Computed values

Compound  Symmetry  Method  Result
GaAlS<sub>3</sub>  #167  PBEsol  unit cell volume (hexagonal axes, 30 atoms) 543.5 Å³
PdNi2Zn3  P4/mmm  SevenNet-l3i5 (machine-learned potential)  unit cell volume (6 atoms) 77.36 Å³; volume per atom 12.89 Å³
Mg2NiCu3  R-3m  PBEsol  volume of the unit cell (hexagonal axes, 18 atoms) 244.5 Å³; volume per atom 13.58 Å³
Ta<sub>3</sub>In  #123  mBEEF  unit cell volume 72.98 Å³; number of atoms in the cell 4; volume per atom 18.25 Å³
Hf<sub>3</sub>Rh<sub>2</sub>CoAl<sub>3</sub>  #189  r²SCAN  unit cell volume 145.9 Å³; number of atoms in the cell 9
Sc2Ru3Sn5  I-43m  r²SCAN  unit cell volume 810.4 Å³; number of formula units Z 4
LiRhH  #123  r²SCAN  unit cell volume 29.25 Å³; number of formula units Z 1; volume per atom 9.750 Å³
La<sub>3</sub>Si<sub>2</sub>  #127  LDA  unit cell volume 261.1 Å³; number of formula units Z 2; volume per atom 26.11 Å³